First-principles data

compound, symmetry, case, method, remark, result
MgScHf, I4mm, -, GGA-PBEsol, -, frequency of the lowest Γ-point optical mode (negative values denote imaginary frequencies) 166.8 1/cm; phonon-limited basal-plane resistivity at room temperature 30.87 μΩ cm; phonon-limited resistivity along the c axis at room temperature 61.35 μΩ cm; dimensionless electron–phonon coupling λel-ph 0.298; electronic mean free path ℓ at room temperature 8.467 nm
SbN9, No. 2, -, r2SCAN+rVV10, -, "me* (DOS) 2.4 m_e; Nc at room temperature 9.2e+19 cm⁻³; E_CB2 − E_CB1 0.45 eV; effective mass of holes 1.4 m_e; m*_DOS,h 1.4 m_e; effective density of states at the valence band edge at room temperature 4.3e+19 cm⁻³"
TaI2Cl2, No. 71, V_{Cl} defect, r2SCAN+rVV10 with HSE06 band edges, -, ε(0/1+) − Ev 1.37 eV; Ec − ε(0/1+) 0.63 eV
C4H12Br4FeAs, No. 216, -, r2SCAN+rVV10, -, mean atomic volume 15.0 Å³/atom
TaCuAgCsTe4, No. 40, -, HSE06 hybrid DFT, -, "calculated smallest direct band-gap energy Eg,dir 1.93 eV; calculated fundamental gap including spin–orbit effects 1.83 eV"
Ni3As, No. 63, -, r2SCAN meta-GGA, -, "unscreened plasma frequency 3.54 eV; rms band velocity at the Fermi level 2.91 ×10⁵ m/s; resistivity–mean free path product (ρλ) 12.5 ×10⁻¹⁶ Ω m²; plasma frequency along the direction where it is lowest 3.06 eV; ωp,max 4.20 eV; resistivity × MFP along the best axis 8.69 ×10⁻¹⁶ Ω m²"
Mg3In3Sn2, Pmmm, -, r2SCAN meta-GGA, "metallic, and in good metals electrons carry most of the heat", Pugh's ratio B/G 8.74; longitudinal wave velocity 3.09 km/s; speed of sound (transverse waves) 0.97 km/s; average sound speed v_avg 1.11 km/s; θD 115 K; theoretical minimum κL 0.34 W/m·K
La15Mg4Al, P4/mmm, -, r2SCAN meta-GGA, -, reflectance at a wavelength of 450 nm 69 %; reflectance at a wavelength of 550 nm 72 %; reflectance at a wavelength of 633 nm 69 %; reflectance at a wavelength of 650 nm 69 %
CrSrF4, No. 140, -, r2SCAN+U, -, ⟨V_Bader⟩(Sr) 16.0 Å³; ⟨V_Bader⟩(Cr) 12.3 Å³; ⟨V_Bader⟩(F) 14.8 Å³
ScRbGeSe3, No. 11, -, r2SCAN+rVV10, -, Rb 4p PDOS per atom integrated over occupied states 6.0; occupied Rb 4p band center relative to the valence band maximum -11.39 eV; Sc 3d PDOS per atom integrated over occupied states 1.6; Ge 4s PDOS per atom integrated over occupied states 1.6; occupied Ge 4s band center relative to the valence band maximum -7.53 eV; Ge 4p PDOS per atom integrated over occupied states 2.2
zircon-type YPO4, -, Y_{i} defect, r2SCAN with HSE06 band edges, -, "0–0 transition energy for electron capture starting from charge state +2 3.96 eV; dFC (electron capture, initial charge state +2) 2.18 eV; mean phonon energy ħω for electron capture at q = +2 31 meV; classical CC-diagram barrier to nonradiative electron trapping by a defect of charge +2 0.36 eV; Eem (radiative e⁻ capture, initial charge +2) 1.78 eV; PL FWHM (300 K, electron capture, initial charge +2) 0.83 eV"
COSe, R3m, -, HSE06+D3, -, calculated smallest direct gap 5.474 eV; directional harmonic mean hole mass ⟨1/mh*⟩⁻¹ 2.760 m_e